Simulation summary

Within r²SCAN + SOC, holes in the valence band of Zn(AsF6)F (space group Imma) is found to have a Seebeck coefficient at 900 K and a carrier concentration of 1e+18 cm⁻³ of 765 uV/K, a Seebeck coefficient at 900 K and a carrier concentration of 1e+19 cm⁻³ of 566 uV/K, a Seebeck coefficient at 900 K and a carrier concentration of 1e+20 cm⁻³ of 368 uV/K and a Seebeck coefficient at 900 K and a carrier concentration of 1e+21 cm⁻³ of 171 uV/K.
Within r²SCAN + SOC, holes in tetragonal Na3PS4 (space group P-421c) is found to have a Seebeck coefficient at 900 K and a carrier concentration of 1e+18 cm⁻³ of 759 uV/K, a Seebeck coefficient at 900 K and a carrier concentration of 1e+19 cm⁻³ of 561 uV/K, a Seebeck coefficient at 900 K and a carrier concentration of 1e+20 cm⁻³ of 363 uV/K and a Seebeck coefficient at 900 K and a carrier concentration of 1e+21 cm⁻³ of 172 uV/K.
Within r²SCAN + SOC, free carriers (electrons) in NaAuTe (space group P63/mmc) (remark: The undoped crystal's own electrons and holes change the coefficient by 10 μV/K or more up to 10¹⁹ per cm³ at 300 K, up to 10²⁰ at 600 K and up to 10²⁰ at 900 K, and the second set's often at heavier doping and lower temperature too. Those values hang on the overlap, and on giving electrons and holes the same relaxation time. r2SCAN can close a real gap) is found to have a Seebeck coefficient at 900 K and a carrier concentration of 1e+18 cm⁻³ of -45 uV/K, a Seebeck coefficient at 900 K and a carrier concentration of 1e+19 cm⁻³ of -49 uV/K and a Seebeck coefficient at 900 K and a carrier concentration of 1e+20 cm⁻³ of -70 uV/K.
Within r²SCAN + SOC, free carriers (electrons) in YbAgBi (space group P63mc) (remark: The undoped crystal's own electrons and holes change the coefficient by 10 μV/K or more up to 10²¹ per cm³ at 300 K, up to 10²¹ at 600 K and up to 10²¹ at 900 K, and the second set's often at heavier doping and lower temperature too. Those values hang on the overlap, and on giving electrons and holes the same relaxation time. r2SCAN can close a real gap) is found to have a Seebeck coefficient at 900 K and a carrier concentration of 1e+18 cm⁻³ of -83 uV/K, a Seebeck coefficient at 900 K and a carrier concentration of 1e+19 cm⁻³ of -83 uV/K, a Seebeck coefficient at 900 K and a carrier concentration of 1e+20 cm⁻³ of -82 uV/K and a Seebeck coefficient at 900 K and a carrier concentration of 1e+21 cm⁻³ of -75 uV/K.
Electrons in AgNO3 (space group Pbca) was studied in r²SCAN + SOC, where its Seebeck coefficient at 900 K and a carrier concentration of 1e+18 cm⁻³ equals -728 uV/K, its Seebeck coefficient at 900 K and a carrier concentration of 1e+19 cm⁻³ equals -530 uV/K, its Seebeck coefficient at 900 K and a carrier concentration of 1e+20 cm⁻³ equals -334 uV/K and its Seebeck coefficient at 900 K and a carrier concentration of 1e+21 cm⁻³ equals -157 uV/K.
Holes in the valence band of AgBiF4 (space group P4/mmm) was studied in HSE06 + SOC (remark: The holes are so heavy that they may hop rather than move in bands, which the calculation assumes), where its Seebeck coefficient at 900 K and a carrier concentration of 1e+18 cm⁻³ equals 905 uV/K, its Seebeck coefficient at 900 K and a carrier concentration of 1e+19 cm⁻³ equals 707 uV/K, its Seebeck coefficient at 900 K and a carrier concentration of 1e+20 cm⁻³ equals 508 uV/K and its Seebeck coefficient at 900 K and a carrier concentration of 1e+21 cm⁻³ equals 310 uV/K.
Within r²SCAN + SOC, free carriers (electrons) in MgGaN (space group P4/nmm) (remark: The undoped crystal's own electrons and holes change the coefficient by 10 μV/K or more up to 10²¹ per cm³ at 300 K, up to 10²¹ at 600 K and up to 10²¹ at 900 K, and the second set's often at heavier doping and lower temperature too. Those values hang on the overlap, and on giving electrons and holes the same relaxation time. r2SCAN can close a real gap) is found to have a Seebeck coefficient at 900 K and a carrier concentration of 1e+18 cm⁻³ of -6 uV/K, a Seebeck coefficient at 900 K and a carrier concentration of 1e+19 cm⁻³ of -6 uV/K, a Seebeck coefficient at 900 K and a carrier concentration of 1e+20 cm⁻³ of -6 uV/K and a Seebeck coefficient at 900 K and a carrier concentration of 1e+21 cm⁻³ of -6 uV/K.
Within HSE06 + SOC, free carriers (electrons) in Mg4P6N12Se (space group I-43m) is found to have a Seebeck coefficient at 900 K and a carrier concentration of 1e+18 cm⁻³ of -545 uV/K, a Seebeck coefficient at 900 K and a carrier concentration of 1e+19 cm⁻³ of -349 uV/K and a Seebeck coefficient at 900 K and a carrier concentration of 1e+20 cm⁻³ of -167 uV/K.
Within r²SCAN + SOC, holes in the valence band of CaAuP (space group P63/mmc) (remark: The undoped crystal's own electrons and holes change the coefficient by 10 μV/K or more up to 10²⁰ per cm³ at 300 K, up to 10²⁰ at 600 K and up to 10²⁰ at 900 K, and the second set's often at heavier doping and lower temperature too. Those values, of which some even have their sign reversed, hang on the overlap, and on giving electrons and holes the same relaxation time. r2SCAN can close a real gap) is found to have a Seebeck coefficient at 900 K and a carrier concentration of 1e+18 cm⁻³ of -35 uV/K, a Seebeck coefficient at 900 K and a carrier concentration of 1e+19 cm⁻³ of -33 uV/K, a Seebeck coefficient at 900 K and a carrier concentration of 1e+20 cm⁻³ of -11 uV/K and a Seebeck coefficient at 900 K and a carrier concentration of 1e+21 cm⁻³ of 53 uV/K.
Within r²SCAN + SOC, holes in the valence band of Ta2FePtSn2 (space group I-42d) (remark: The undoped crystal's own electrons and holes change the coefficient by 10 μV/K or more up to 10¹⁹ per cm³ at 900 K, and the second set's often at heavier doping and lower temperature too. Those values hang on the gap, and on giving electrons and holes the same relaxation time. HSE06 gives these bands a gap of 1.33 eV) is found to have a Seebeck coefficient at 900 K and a carrier concentration of 1e+18 cm⁻³ of 59 uV/K, a Seebeck coefficient at 900 K and a carrier concentration of 1e+19 cm⁻³ of 575 uV/K, a Seebeck coefficient at 900 K and a carrier concentration of 1e+20 cm⁻³ of 414 uV/K and a Seebeck coefficient at 900 K and a carrier concentration of 1e+21 cm⁻³ of 221 uV/K.
Within HSE06 + SOC, free carriers (electrons) in strontium orthoplumbate (space group Pbam) is found to have a Seebeck coefficient at 900 K and a carrier concentration of 1e+18 cm⁻³ of -522 uV/K, a Seebeck coefficient at 900 K and a carrier concentration of 1e+19 cm⁻³ of -326 uV/K and a Seebeck coefficient at 900 K and a carrier concentration of 1e+20 cm⁻³ of -147 uV/K.
Free carriers (electrons) in SrPS4 (space group P-1) was studied in HSE06 + SOC, where its Seebeck coefficient at 900 K and a carrier concentration of 1e+18 cm⁻³ equals -748 uV/K, its Seebeck coefficient at 900 K and a carrier concentration of 1e+19 cm⁻³ equals -549 uV/K, its Seebeck coefficient at 900 K and a carrier concentration of 1e+20 cm⁻³ equals -350 uV/K and its Seebeck coefficient at 900 K and a carrier concentration of 1e+21 cm⁻³ equals -148 uV/K.
Holes in the valence band of MgHg2S3 (space group Imm2) was studied in r²SCAN + SOC (remark: The undoped crystal's own electrons and holes change the coefficient by 10 μV/K or more up to 10¹⁸ per cm³ at 900 K, and the second set's often at heavier doping and lower temperature too. Those values hang on the gap, and on giving electrons and holes the same relaxation time. r2SCAN usually makes a gap too narrow. HSE06 gives these bands a gap of 1.53 eV), where its Seebeck coefficient at 900 K and a carrier concentration of 1e+18 cm⁻³ equals 640 uV/K, its Seebeck coefficient at 900 K and a carrier concentration of 1e+19 cm⁻³ equals 526 uV/K, its Seebeck coefficient at 900 K and a carrier concentration of 1e+20 cm⁻³ equals 332 uV/K and its Seebeck coefficient at 900 K and a carrier concentration of 1e+21 cm⁻³ equals 159 uV/K.
Within r²SCAN + SOC, free carriers (electrons) in SrBiF7 (space group P21/m) is found to have a Seebeck coefficient at 900 K and a carrier concentration of 1e+18 cm⁻³ of -633 uV/K, a Seebeck coefficient at 900 K and a carrier concentration of 1e+19 cm⁻³ of -435 uV/K, a Seebeck coefficient at 900 K and a carrier concentration of 1e+20 cm⁻³ of -243 uV/K and a Seebeck coefficient at 900 K and a carrier concentration of 1e+21 cm⁻³ of -81 uV/K.
Within r²SCAN + SOC, free carriers (electrons) in AuAlTe2 (space group Pccm) is found to have a Seebeck coefficient at 900 K and a carrier concentration of 1e+18 cm⁻³ of -508 uV/K, a Seebeck coefficient at 900 K and a carrier concentration of 1e+19 cm⁻³ of -315 uV/K and a Seebeck coefficient at 900 K and a carrier concentration of 1e+20 cm⁻³ of -145 uV/K.
Electrons in KNaMg2Si4O10F2 (space group C2/m) was studied in r²SCAN + SOC, where its Seebeck coefficient at 900 K and a carrier concentration of 1e+18 cm⁻³ equals -547 uV/K, its Seebeck coefficient at 900 K and a carrier concentration of 1e+19 cm⁻³ equals -350 uV/K and its Seebeck coefficient at 900 K and a carrier concentration of 1e+20 cm⁻³ equals -165 uV/K.